Simulation summary

r2SCAN meta-GGA gives barium tungsten oxide (Ba3W2O9) in Cm, #8 a unit cell volume of 399.3 Å³, a number of formula units Z of 2 and a volume per atom of 14.26 Å³.
r2SCAN+D4 predicts that Au5BrCl4 in C2/m has a volume of the conventional unit cell of 1032 Å³ and a number of formula units Z of 4.
r2SCAN meta-GGA predicts that Zr4Ni4GaGe2As in I-42m, #121 has a cell volume of 402.2 Å³ and a number of atoms in the cell of 24.
vdW-DF2 predicts that zirconium boride (Zr2B) in R3m, #160 has a conventional cell volume (hexagonal axes) of 320.4 Å³ and a number of atoms in the cell of 18.
r2SCAN meta-GGA predicts that intermetallic Ta4NbFe in C2/m, #12 has a unit cell volume of 201.6 Å³ and a number of atoms in the cell of 12.
DFT (PBEsol) gives lead magnesium zinc selenide (PbMg2ZnSe4) in Pm, #6 a unit-cell volume (8 atoms) of 221.0 Å³ and a volume per atom of 27.63 Å³.
r2SCAN meta-GGA gives Ca2Ga2TeO8 in C2/m, #12 a cell volume (26 atoms) of 328.1 Å³.
r2SCAN meta-GGA gives Ba2PN3 in Cmcm, #63 a volume of the conventional unit cell (24 atoms) of 414.2 Å³ and a volume per atom of 17.26 Å³.
r2SCAN meta-GGA gives nickel beryllium silicide (Ni3BeSi4) in R3m, #160 a cell volume (hexagonal axes) of 285.8 Å³ and a number of formula units Z of 3.
DFT (PBEsol) predicts that CaSb2O6 in C2/m, #12 has a cell volume (Z = 2) of 252.9 Å³.
r2SCAN meta-GGA gives intermetallic Zr6NiBi2 in P-62m, #189 a cell volume of 199.4 Å³, a number of formula units Z of 1 and a volume per atom of 22.16 Å³.
r2SCAN meta-GGA gives zinc manganese oxide (ZnMn2O3) in C2/m, #12 a unit-cell volume of 250.6 Å³, a number of atoms in the cell of 24 and a volume per atom of 10.44 Å³.
DFT (PBEsol) predicts that intermetallic CaTl2Bi2 in Cmcm, #63 has a unit cell volume (20 atoms) of 587.3 Å³.
vdW-DF-C09 predicts that Heusler LuAu2In has a cell volume (Z = 4) of 318.0 Å³.
r2SCAN meta-GGA gives NaNiMnTe3 in P21/m a unit cell volume of 311.9 Å³ and a number of formula units Z of 2.
r2SCAN meta-GGA predicts that intermetallic TiAu3Al in Pm-3m, #221 has a unit cell volume (15 atoms) of 255.5 Å³ and a volume per atom of 17.03 Å³.
DFT (PBEsol) gives intermetallic AuIn2 in Pnma, #62 a unit cell volume of 261.8 Å³ and a number of atoms in the cell of 12.
r2SCAN+U gives zinc vanadium tungsten oxide (ZnV2WO6) in R3, #146 a conventional cell volume (hexagonal axes) of 333.9 Å³, a number of atoms in the cell of 30 and a volume per atom of 11.13 Å³.
MACE-MPA-0 (machine-learned potential) predicts that ZrGeO4 in P2_1/c, #14 has a cell volume of 137.2 Å³, a number of formula units Z of 2 and a volume per atom of 11.44 Å³.
MACE-MPA-0 (machine-learned potential) predicts that intermetallic Nb2PdAl3 in P6_3/mmc, #194 has a cell volume (12 atoms) of 191.0 Å³.
r2SCAN meta-GGA predicts that Li3Mn2Cu2P3 in I4mm has a unit cell volume of 281.6 Å³ and a number of formula units Z of 2.
SevenNet-0 (machine-learned potential) predicts that Ga3Al2N4P in Cm, #8 has a volume of the unit cell (Z = 2) of 256.0 Å³.
r2SCAN meta-GGA gives Na2MnP in P4/nmm a unit cell volume of 182.8 Å³, a number of formula units Z of 2 and a volume per atom of 22.85 Å³.
DFT (PBE) gives erbium bismuth tungsten oxide (ErBiW2O9) in Pnma, #62 a unit-cell volume of 729.0 Å³, a number of formula units Z of 4 and a volume per atom of 14.02 Å³.